r2SCAN+rVV10 run on Ag4CoS3 (Pc, #7) finished: cell volume = 1143 Å³, number of atoms in the cell = 64
r2SCAN+rVV10 run on Ti5AlC3H (P3m1, #156) finished: cell volume (Z = 1) = 116.5 Å³
optB88-vdW run on rock-salt tantalum(IV) carbide (Fm-3m, #225) finished: cell volume = 89.84 Å³, number of formula units Z = 4
EAM (force field) run on NiAl3 (R-3m) (remark: doubtful: it relaxed to a cell whose proportions differ from the given one's by over 8%) finished: cell volume (hexagonal axes, Z = 3) = 184.2 Å³
HSE06 run on GaAl4As5 (P3m1, #156) finished: cell volume = 229.4 Å³, number of formula units Z = 1, volume per atom = 22.94 Å³
r2SCAN+D3(BJ) run on orthorhombic silicon(IV) sulfide (Ibam, #72) finished: cell volume (Z = 4) = 291.2 Å³
HSE06 run on In3NAsSb (Cm, #8) finished: cell volume = 308.2 Å³, number of formula units Z = 2
HSE06 run on V3FeN (Cmcm, #63) finished: cell volume (20 atoms) = 213.7 Å³
PBE+D3(BJ) run on CuInI4 (P-3m1, #164) finished: cell volume (Z = 2) = 378.5 Å³, volume per atom = 31.55 Å³
r²SCAN run on Ti2GaSi3 (Amm2) finished: cell volume = 174.7 Å³, number of atoms in the cell = 12
GFN1-xTB (tight binding) run on β-elemental tin (I4_1/amd, #141) finished: cell volume (4 atoms) = 89.13 Å³
r²SCAN run on Fe5Ir (P4/mmm, #123) finished: cell volume (Z = 1) = 74.13 Å³, volume per atom = 12.35 Å³
r²SCAN run on TaNb3B3C (Cm) finished: cell volume (16 atoms) = 178.1 Å³
r²SCAN run on Ba3HgSnSe2S2F4 (C222_1, #20) finished: cell volume = 1308 Å³, number of atoms in the cell = 52, volume per atom = 25.15 Å³
r²SCAN run on MgHf2C (R-3m, #166) finished: cell volume (hexagonal axes) = 216.2 Å³, number of atoms in the cell = 12
r²SCAN run on Mg2Sc2Cd3Zn (P-4m2, #115) finished: cell volume = 160.6 Å³, number of formula units Z = 1, volume per atom = 20.07 Å³
B1WC run on Cd3BiClI2 (Pm, #6) finished: cell volume (7 atoms) = 266.1 Å³
LDA run on B2 CoGa (Pm-3m, #221) finished: cell volume (Z = 1) = 22.38 Å³
PBEsol run on Sb3GaPAs3 (R3m, #160) finished: cell volume (hexagonal axes, Z = 3) = 727.0 Å³
PBE run on TiTaO4 (I-4m2, #119) finished: cell volume (12 atoms) = 152.6 Å³
r²SCAN run on Zr7I6Br8 (R3, #146) finished: cell volume (hexagonal axes, Z = 3) = 1862 Å³
r2SCAN+SOC run on Cs2TlInTe2 (Pm, #6) finished: cell volume (12 atoms) = 546.9 Å³
r²SCAN run on Al3InSb3N (R3m, #160) finished: cell volume (hexagonal axes) = 589.0 Å³, number of atoms in the cell = 24
PBE+D3(BJ) run on WMo2ReSe8 (P-6m2, #187) finished: cell volume (Z = 1) = 234.8 Å³
r²SCAN run on PbMg5S4Se2 (P3m1) finished: cell volume = 304.2 Å³, number of atoms in the cell = 12
PBEsol run on Na2SiMoN4 (I-4) finished: cell volume = 216.3 Å³, number of formula units Z = 2
HISS run on MgCdSn2Bi4 (I-4, #82) finished: cell volume = 594.6 Å³, number of atoms in the cell = 16
r2SCAN+U run on Cu16Cd7FeO32 (I-4, #82) finished: cell volume (112 atoms) = 1175 Å³, volume per atom = 10.49 Å³
PET-OMat-S (machine-learned potential) run on TiMoRe2 (Fm-3m, #225) finished: cell volume (Z = 4) = 244.3 Å³
r²SCAN run on tetragonal Na3PS4 (P-421c) finished: cell volume = 341.0 Å³, number of atoms in the cell = 16
r2SCAN+rVV10 run on Al2NP (P3m1) finished: cell volume (Z = 2) = 119.2 Å³
GFN1-xTB (tight binding) run on TiMoSe4 (P-6m2) (remark: doubtful: it relaxed to a cell whose proportions differ from the given one's by over 8%) finished: cell volume (Z = 1) = 119.0 Å³